First-principles data

Sc₄As₃N in Pm3̄m by PBEsol → theoretical bandgap 0.0 eV
MnOSe in Pnma, temperature: 300 K by r²SCAN+rVV10 → percentage ratio of third-order to harmonic forces under classical thermal sampling 18, 100 × τ_4ph⁻¹/τ_total⁻¹ for heat-carrying modes 4, percentage contribution of tunneling to thermal conductivity 0.00
Fe₄K₂O₇ in P3̄1m by Meep, on r²SCAN+U with the gap of HSE06 → polarization extinction ratio (PER) of the wire grid at 248 nm 20.8 dB, TM transmittance of the wire-grid polarizer at 248 nm 53 %
Sc2CrC2 in C2/m by r2SCAN → Cr-site Vzz -11.8 ×10²¹ V/m², electric field gradient asymmetry η at the chromium nucleus 0.96, Cr quadrupolar coupling constant CQ (absolute value) 42.9 MHz, position of the highest-frequency peak in the chromium NQR spectrum 24.5 MHz
Zr₄C₂SbS in P6̄m2 by r2SCAN → C11 228 GPa, C12 118 GPa, C13 109 GPa, C33 273 GPa, C44 118 GPa
ordered Sr₃As₁.₅P₀.₅ in P2₁/c by HSE06 → theoretical Eg^dir 1.41 eV, theoretical energy gap including spin-orbit interaction 1.39 eV
magnesium metastannate (MgSnO₃) in Pnma by r2SCAN → electron effective mass along b 0.31 m0, electron effective mass along c 0.31 m0, me* along a 0.34 m0
BeHgS2 in P-4m2, Al substituting for Be, 1 in 8 by vdW-DF3-opt2 (remark: doubtful: it includes the strain energy of another functional's geometry) → ΔE_sub 0.5 eV
V₃OF₅ in C2/m, temperature: 600 K by r²SCAN+U → frequency ω at which the normalized cumulative κL of 100 nm grains reaches 50% 99 cm^-1, frequency ω at which the normalized cumulative κL of 100 nm grains reaches 90% 228 cm^-1
AuAgF in P3m1 by r2SCAN → dNN(Ag–F) 2.37 Å, dNN(Au–F) 2.67 Å
alpha-Si3N4 in P31c, interstitial P by HSE06 (remark: further charges may be stable) → (+3/+2) level relative to the valence band maximum 0.75 eV, (+3/+2) level's depth below the conduction band minimum 5.38 eV, (+2/+1) level relative to the valence band maximum 1.82 eV, (+2/+1) level's depth below the conduction band minimum 4.31 eV, (+1/0) level relative to the valence band maximum 2.54 eV, (+1/0) level's depth below the conduction band minimum 3.59 eV
AlW₆Nb in P4/mmm by HSE06 → near-Fermi-level density of states (DOS, window half-width ≈ 0.2 eV) 0.538 states/eV per atom
CuAs₂O₆ in P1̄, -0.8% [010] uniaxial strain by r²SCAN+D3(BJ) → largest on-site spin moment 0.641 Bohr magnetons, E(ε) − E(0) 0.448 meV atom⁻¹, uniaxial tensile stress (negative in compression) -1.105 GPa
Ba2AgIn in P21/m by r2SCAN → E_f -0.4 eV per atom
Sc₃B₅Bi (0001) surface in P3̄m1 by r2SCAN → surface energy σ 0.1 J m⁻²
Ag₃Mo₄ in Fmmm by r2SCAN → E_f 0.5 eV per atom
ordered Ba₃AsI₀.₅Br₁.₅ in C2/m by r²SCAN+rVV10 → average QTAIM charge of Ba 1.27 e, average QTAIM charge of As -1.94 e, average QTAIM charge of I -0.96 e, average QTAIM charge of Br -0.93 e
Tb4Rh7Sb6 in Im-3m by r2SCAN → ħΩ_p 2.6 eV, root mean square electron velocity on the Fermi surface 0.33 ×10⁶ m/s, total DOS at the Fermi level (both spins) 0.47 per eV per atom, Eliashberg coupling constant λ 0.46, λtr 0.49, phonon energy at which the cumulative transport electron-phonon coupling reaches half its total 12 meV
Pd₅Ba₂Sb in I4mm, 121Sb nuclear gamma resonance (NGR) spectrum by r2SCAN → antimony isomer shift referenced to InSb 2.21 mm/s, quadrupole coupling eQV_zz at the Sb site -0.35 mm/s
CrRb₂CsH₆ in Fm3̄m by r²SCAN + SOC → magnetic anisotropy constant K 0.00 MJ/m³, MCA energy 0.00 meV per magnetic atom
ZnAu₈ in I4/mmm by r2SCAN → Drude plasma energy ħΩ_p 7.62 eV, vF,rms 11.4 ×10⁵ m/s, electrical resistivity times electron MFP 10.2 ×10⁻¹⁶ Ω m², smallest principal plasma frequency 7.55 eV, maximum Drude plasma frequency 7.65 eV, resistivity–mean free path product along the best axis 10.1 ×10⁻¹⁶ Ω m²
Pu₂S₃O₁₂ in C2/c by r²SCAN+U → convex hull distance ΔE_hull 0.0 meV atom⁻¹, calculated density 4.09 g/cc
Rb3CeY3Se8 in R-3m by r²SCAN+rVV10 shifted to the HSE06 gap → n(0) 2.26, electronic dielectric constant 5.09, index of refraction at 589 nm 2.49, Δn(λ → ∞) 0.187, double refraction for 589 nm light 0.345, threshold energy for direct absorption of 1 per micrometer 2.40 eV
ScPSe₂S₂ in P1̄ by r²SCAN+rVV10 → convex hull distance ΔE_hull 14 meV atom⁻¹, cohesive energy Ec 4.19 eV per atom, calculated density 3.47 g/cc
ZrMg₂Sc in P4/mmm by r2SCAN → average interband contribution to Im(ε) in the 800–2500 nm range 28
GaCd₂AgSe₄ in I4̄2m, Ga-site Co by r²SCAN+rVV10 with HSE06 band edges → (0/−1) level relative to the valence band maximum 0.59 eV, (0/−1) level's depth below the conduction band minimum 0.86 eV
Pd2InSe3 in P-3m1 by HSE06 → theoretical bandgap 0.0 eV
IrNi₅Ge₂ in Pbam by r2SCAN → per-atom electron population of the occupied Ge(4p) states 3.0, DOS-weighted average of E − EF over occupied Ge 4p states -5.11 eV
C2H8B2F6LiNO in Cmcm by r²SCAN+rVV10 → convex hull distance ΔE_hull 86 meV atom⁻¹, cohesive energy Ec 4.52 eV per atom, calculated density 1.80 g/cc
InScSe2 in P4/mmm by RPA@r²SCAN → E_f -1.1 eV per atom
La₈AsP₃Se₄ in R3̄m by r²SCAN+rVV10 → V/N 28 Å^3/atom
BaCaCuO3 in C2/m by r²SCAN and HSE06 → ωLO,max 610 cm^-1